Calculated properties

Ag₅(AsO₄)F₂ (space group Amm2), electrons | r2SCAN + SOC (remark: The undoped crystal's own electrons and holes change the coefficient by 10 μV/K or more up to 10¹⁹ per cm³ at 300 K, up to 10¹⁹ at 600 K and up to 10²⁰ at 900 K, and the second set's often at heavier doping and lower temperature too. Those values hang on the gap, and on giving electrons and holes the same relaxation time. r2SCAN usually makes a gap too narrow. HSE06 gives these bands a gap of 1.15 eV) | highest power factor over relaxation time (with a coefficient of at least 100 microvolt per K, 300 K): 2.2 ×10¹⁰ W/(m K² s)
SrTaSbO₆ (space group P3̄1c), electrons | HSE06 + SOC | highest power factor over relaxation time (300 K): 11 ×10¹⁰ W/(m K² s) | highest power factor over relaxation time (600 K): 20 ×10¹⁰ W/(m K² s) | highest power factor over relaxation time (900 K): 28 ×10¹⁰ W/(m K² s)
BaSi(PO₄)₂ (space group C2/m), holes | HSE06 + SOC | highest power factor over relaxation time (300 K): 17 ×10¹⁰ W/(m K² s) | highest power factor over relaxation time (600 K): 28 ×10¹⁰ W/(m K² s) | highest power factor over relaxation time (900 K): 34 ×10¹⁰ W/(m K² s)
Mg₂AlTaN₄ (space group Pmn2₁), holes | HSE06 + SOC | highest power factor over relaxation time (300 K): 16 ×10¹⁰ W/(m K² s) | highest power factor over relaxation time (600 K): 35 ×10¹⁰ W/(m K² s) | highest power factor over relaxation time (900 K): 43 ×10¹⁰ W/(m K² s)